Calculated properties

TaN(10-11) (P-62m)/HfZrO4(001) (P-1) [baddeleyite (001)] by r2SCAN+rVV10 (remark: this method failed a lab check: work of separation) → W_sep 2.37 J/m2
Sr3S2Se (P-3m1, trigonal) by r2SCAN → lowest zone-center optical phonon frequency (negative if imaginary) 83.99 cm^-1, average lattice thermal conductivity at 300 K 6.953 W/m·K, lattice thermal conductivity perpendicular to the c axis at 300 K 6.993 W/m·K, κ_L,c(300 K) 6.874 W/m·K, isotropic average of the lattice thermal conductivity tensor at 300 K in the absence of isotopic disorder 7.072 W/m·K
BaPb3Te4 (Cmmm, orthorhombic) by r2SCAN with spin–orbit coupling → magnitude of the valence-band spin splitting 0.00 meV, valence-band linear Rashba/Dresselhaus spin-splitting coefficient 0.00 eV Å, spin splitting of the conduction band 0.00 meV, linear spin-splitting coefficient of the conduction band 0.00 eV Å
TiNi12Ga3 (P4/mmm, tetragonal) by r2SCAN → volume 11.1 Å³ per atom
orthorhombic germanium disulfide, mobile electrons by HSE06 with spin–orbit coupling → thermoelectric power at 300 K and a carrier density of 1e+18 cm⁻³ -621 μV K⁻¹, thermoelectric power at 300 K and a carrier density of 1e+19 cm⁻³ -423 μV K⁻¹, thermoelectric power at 300 K and a carrier density of 1e+20 cm⁻³ -228 μV K⁻¹, thermoelectric power at 300 K and a carrier density of 1e+21 cm⁻³ -66 μV K⁻¹
Cs2LiNpBr6 (Fm-3m, cubic) by r2SCAN+rVV10 shifted to the HSE06 gap → energy at which direct absorption first reaches 10 per micrometre 4.83 eV, optical absorption coefficient for vertical transitions at a wavelength of 589 nm 0.00 per μm, ideal solar conversion efficiency of a 0.5 micron thick PV cell without phonon-assisted absorption 0.1 %
HgSiS (Pmn2_1, orthorhombic) by PBEsol → volume 20.7 Å³ per atom
MgMn5Se6 (C2/m, monoclinic) by r2SCAN → vibrational contribution to the free energy at 50 K 24 meV atom⁻¹, vibrational contribution to the free energy at 100 K 19 meV atom⁻¹, vibrational contribution to the free energy at 200 K -3 meV atom⁻¹, vibrational contribution to the free energy at 298 K -38 meV atom⁻¹, vibrational contribution to the free energy at 600 K -187 meV atom⁻¹, vibrational contribution to the free energy at 1000 K -444 meV atom⁻¹